First-principles data

LaOCl (space group P4/nmm, no. 129) was studied in WC, where its conventional cell volume equals 114.4 Å³ and its number of formula units Z equals 2.
Within TM, Al2Ga3As4Sb (space group R3m, no. 160) (remark: doubtful: the cell isn't fully relaxed) is found to have a conventional cell volume (hexagonal axes) of 710.2 Å³ and a number of formula units Z of 3.
Within r²SCAN, ZnPt4La (space group P-6m2, no. 187) is found to have a volume of the unit cell of 110.8 Å³ and a number of formula units Z of 1.
Within r²SCAN, Hf5ScN4 (space group C2/m, no. 12) is found to have a cell volume V of 276.0 Å³ and a number of formula units Z of 2.
Within r²SCAN, Zn2CdMg3Te6 (space group Pm, no. 6) is found to have a cell volume of 386.7 Å³ and a number of atoms in the cell of 12.
FeMn2Mo3W3Nb3 (space group Imm2, no. 44) was studied in PBEsol, where its unit cell volume equals 352.1 Å³ and its number of formula units Z equals 2.
Pr8BiV4O32As3 (space group I-42m, no. 121) was studied in r²SCAN, where its volume of the unit cell equals 1442 Å³ and its number of atoms in the cell equals 96.
Within PBEsol, ZrNiSi3 (space group Cmmm) is found to have a unit cell volume of 295.2 Å³, a number of atoms in the cell of 20 and a volume per atom of 14.76 Å³.
Al5RhTa (space group P4/mmm, no. 123) was studied in HSE06, where its unit-cell volume equals 111.8 Å³ and its number of atoms in the cell equals 7.
Within AM05, SrB2C2 (space group I4/mcm) is found to have a volume of the conventional unit cell (20 atoms) of 237.7 Å³ and a volume per atom of 11.89 Å³.
Within r²SCAN, MoTiHf2C2N2 (space group C2, no. 5) is found to have a unit cell volume (16 atoms) of 177.1 Å³.
ZnCo2Ge (space group Cmmm, no. 65) was studied in HISS, where its cell volume V (Z = 2) equals 89.57 Å³ and its volume per atom equals 11.20 Å³.
GeSnO4 (space group Cmmm, no. 65) was studied in MACE-MPA-0+D3(BJ) (machine-learned potential), where its cell volume (12 atoms) equals 131.4 Å³ and its volume per atom equals 10.95 Å³.
C7Br9N (space group Fdd2, no. 43) was studied in r²SCAN+D4, where its cell volume V (136 atoms) equals 3221 Å³.
Within SevenNet-l3i5 (machine-learned potential), Hf2CN (space group P4/mmm, no. 123) is found to have a unit-cell volume of 48.36 Å³, a number of atoms in the cell of 4 and a volume per atom of 12.09 Å³.
Si2Te3I2 (space group P-4) was studied in r²SCAN+D4, where its volume of the conventional unit cell equals 555.9 Å³ and its number of atoms in the cell equals 14.